First-principles data

Compound, Symmetry, Functional, Unit cell volume [Å³], Number of formula units Z
Mn2CrSn, F-43m, HSE06 hybrid DFT, 304.1, 4